First-principles data

Calculations on an O-site vacancy in monoclinic Ba₂MgO₇Si₂ (site (0.2, 0.16, 0.77), multiplicity 8, Wyckoff letter f) with DD-RSH-CAM yield a transition level above valence band (0/-1) of 7.93 eV and a transition level above valence band (-1/-2) of 8.25 eV.
Calculations on a S-on-In antisite in monoclinic In₂SSe₂ in C2/m (on the 4i (0.12, 0, 0.44) site) with r2SCAN+rVV10 with HSE06 band edges (remark: The perfect crystal gains by a distortion that a defect or a carrier set off in another calculation, so it is probably unstable at 0 K, and these numbers are for the undistorted form) yield a transition level above valence band (+1/0) of 0.87 eV, a transition level below conduction band (+1/0) of 1.12 eV, a transition level above valence band (0/-1) of 1.02 eV and a transition level below conduction band (0/-1) of 0.97 eV.
Calculations on Sn on In's site in MgIn2SnAs4 in I-42m with r2SCAN+rVV10 with HSE06 band edges yield a transition level above valence band (+1/0) of 0.91 eV and a transition level below conduction band (+1/0) of 0.01 eV.
Calculations on Nb replacing W in 3R-Se₂W with r2SCAN+rVV10 with HSE06 band edges yield a transition level above valence band (0/-1) of 0.09 eV and a transition level below conduction band (0/-1) of 1.45 eV.
Calculations on F replacing O in β-Li₃O₄P (2a (0, 0.82, 0.83)) with DD-RSH-CAM yield a transition level above valence band (+1/-1) of 7.25 eV and a transition level below conduction band (+1/-1) of 3.68 eV.
With HSE, we obtain for N replacing Te in tetragonal SSr₃Te₂ in I4/mmm a transition level above valence band (0/-1) of 1.19 eV and a transition level below conduction band (0/-1) of 1.31 eV.
With r2SCAN with HSE06 band edges, we obtain for Sc vacancy in BaPr2Sc2O7 in P42/mnm (remark: 4f levels left out) a transition level above valence band (-2/-3) of 1.45 eV and a transition level below conduction band (-2/-3) of 3.73 eV.
Calculations on Mo replacing vanadium in α-O₅V₂ in Pmmn with r2SCAN+rVV10 with HSE06 band edges (remark: further charges may be stable) yield a transition level above valence band (+1/0) of 2.67 eV and a transition level below conduction band (+1/0) of 0.59 eV.